First-principles data

formula	symmetry	system	method	result
GaPtLaN	P4/nmm, no. 129	-	optB88-vdW	energy of formation -1.07 eV/atom
LaBiS3	P21/m	holes	HSE06+SOC	Seebeck coefficient at 300 K (doping 1e+18 per cm³) 567 μV/K; Seebeck coefficient at 300 K (doping 1e+19 per cm³) 371 μV/K; Seebeck coefficient at 300 K (doping 1e+20 per cm³) 192 μV/K; Seebeck coefficient at 300 K (doping 1e+21 per cm³) 39 μV/K